DFT results

- Cu3AsSe4 [Pmn2_1]: DFT (PBEsol) cell volume V 335.8 Å³, number of formula units Z 2
- Sn2Ge3Se4Te [Cm]: PET-MAD-S 1.6 (machine-learned potential) cell volume V (20 atoms) 533.0 Å³
- tetragonal LaC2 [I4/mmm]: SevenNet-0 (machine-learned potential) cell volume V 102.8 Å³, number of atoms in the cell 6
- YRhPdSb [P4/nmm]: DFT (r2SCAN) cell volume V 150.9 Å³, number of formula units Z 2